{"compound": "rutile ruthenium dioxide", "system": "+1% uniaxial deformation along [110], cell otherwise fixed", "method": "GFN1-xTB (tight binding)", "strain energy per atom [meV per atom]": 1.180, "uniaxial normal stress (compression negative) [GPa]": 2.638}
{"compound": "Na2H(OH)", "space_group": "No. 8", "method": "DFT (r2SCAN)", "D_calc [g/cm3]": 1.87, "E_coh [eV/atom]": 2.90}
{"compound": "GdYSe2S", "space_group": "No. 63", "method": "r2SCAN+rVV10", "E_f [eV/atom]": -2.27}
{"compound": "Li2Mg4Hf9N14", "space_group": "No. 166", "method": "r2SCAN+rVV10", "width of the hyperbolic energy window [eV]": 0.00, "C* (CIE L*C*h)": 24, "perceptual lightness L*": 65, "colour coordinate a*": 8, "CIELAB b*": 23, "minimum plasma energy over polarizations [eV]": 0.05}